| compound | space group | method | result |
|---|---|---|---|
| MgHgO2 | P3m1 | DFT-PBEsol | unit-cell volume 57.59 Å³; number of formula units Z 1; volume per atom 14.40 Å³ |
| zinc-blende Sn0.5Ge0.5 | - | GFN1-xTB (tight binding) | unit-cell volume (8 atoms) 226.3 Å³ |
| SrMg2As2 | P-3m1 | r²SCAN+rVV10 | cell volume V 123.9 Å³; number of atoms in the cell 5; volume per atom 24.78 Å³ |
| ordered LiCNSe0.5S0.5 | P1 | SevenNet-0 (machine-learned potential) | unit cell volume (8 atoms) 183.0 Å³ |
| NiAg2In | I4/mmm | HISS | unit cell volume 131.7 Å³; number of atoms in the cell 8 |
| Cd4ZnSeTe4 | R3m | DFT-HSE06 | volume of the conventional unit cell (hexagonal axes) 982.4 Å³; number of formula units Z 3 |
| HfSn2GeO8 | Pmmm | DFT-r2SCAN | volume of the unit cell (12 atoms) 139.0 Å³; volume per atom 11.59 Å³ |
| Cu6Ag2Ge | Imm2 | DFT-PBEsol | volume of the conventional unit cell 234.8 Å³; number of atoms in the cell 18; volume per atom 13.05 Å³ |